## EuMgZnN2 (space group P3m1)
r2SCAN results
energy above hull: 75 meV/atom
cohesive energy: 3.71 eV/atom
states at Fermi level: 0.24 per eV per atom
unenhanced Sommerfeld coefficient: 2.80 mJ/(mol K²)
density: 6.67 g/cm³

## Cu2ZnMnTe4 (space group I-42m)
r²SCAN+rVV10 results
isochoric heat capacity (50 K): 87.2 J/(mol K)
isochoric heat capacity (100 K): 148.8 J/(mol K)
isochoric heat capacity (200 K): 184.0 J/(mol K)
isochoric heat capacity (298 K): 192.0 J/(mol K)
isochoric heat capacity (600 K): 197.6 J/(mol K)
isochoric heat capacity (1000 K): 199.2 J/(mol K)

## non-crystalline Co49Fe33Nb18
r2SCAN results
remark: a learned potential made the glass
vibrational entropy at 300 K: 3.69 k_B per atom
zero-point energy: 35.0 meV/atom

## ZnMnHfS4 (space group Imma)
r2SCAN results
energy above hull: 51 meV/atom
cohesive energy: 4.59 eV/atom
states at Fermi level: 0.04 per eV per atom
unenhanced Sommerfeld coefficient: 0.70 mJ/(mol K²)
density: 5.00 g/cm³
formation energy with spin-orbit coupling: -1.322 eV/atom